Ga9Ru6Co5 (R-3m, no. 166)
functional: PBE
volume of the conventional unit cell (hexagonal axes, 60 atoms): 786.0 Å³